DFT results

* C₂₂H₂₇Cl₂NSn [C2]: r2SCAN+rVV10 distance to the next valence band 0.00 eV
* C₁₄H₂₀MnN₂O₁₀ [P1̄]: r2SCAN+rVV10 gap slope with pressure -73.1 meV/GPa, calculated gap slope with log volume 1.22 eV, calculated least direct gap slope with log volume 2.34 eV, log moment slope with log volume 0.00, hydrostatic bulk modulus 16.7 GPa
* CaLaAu₄Zn₂ intermetallic [P4/mmm]: r²SCAN field gradient Vzz (Ca) 0.60 ×10²¹ V/m², field gradient's asymmetry (Ca) 0.00, quadrupole coupling size (Ca) 0.589 MHz, highest NQR line (Ca) 0.126 MHz, field gradient Vzz (La) -0.49 ×10²¹ V/m², field gradient's asymmetry (La) 0.00
* La₂CoCuAg intermetallic [P2₁/m]: r²SCAN net moment 0.00 μB per atom
* Mg2Pt2Zn [Immm]: r²SCAN plasma frequency 6.47 eV, rms Fermi velocity 9.75 ×10⁵ m/s, resistivity times mean free path 12.2 ×10⁻¹⁶ Ω m², lowest plasma frequency 5.24 eV, highest plasma frequency 7.81 eV, resistivity times mean free path along best axis 8.62 ×10⁻¹⁶ Ω m²
* Ag6Mo10O33 [P-1]: r2SCAN with HSE06 band edges p type limit above valence band 1.46 eV, n type limit below conduction band 0.89 eV
* Hf3CoAl3Ge2 [P-62m]: r²SCAN energy of formation -0.59 eV per atom
* Nd₇Pt₃ intermetallic [P6₃mc]: r²SCAN plasma frequency 1.77 eV, rms Fermi velocity 1.87 ×10⁵ m/s, resistivity times mean free path 31.4 ×10⁻¹⁶ Ω m², lowest plasma frequency 1.69 eV, highest plasma frequency 1.93 eV, resistivity times mean free path along best axis 25.5 ×10⁻¹⁶ Ω m²